{"formula": "C1 Hf5 N4", "sg": "R3̄m", "xc": "SevenNet-l3i5 (machine-learned potential)", "unit cell volume (hexagonal axes, 30 atoms) [Å³]": 355.9}
{"formula": "Ca1 La1 Si3", "sg": "Cmcm", "xc": "r²SCAN", "unit cell volume [Å³]": 448.0, "number of formula units Z": 4, "volume per atom [Å³]": 22.40}
{"formula": "Co2 Fe1 Mn1", "sg": "P4/mmm", "xc": "PBE", "unit cell volume [Å³]": 46.62, "number of atoms in the cell": 4}
{"formula": "Ni3 Sc2 Si1", "sg": "P6₃/mmc", "xc": "r²SCAN", "unit cell volume [Å³]": 163.4, "number of formula units Z": 2}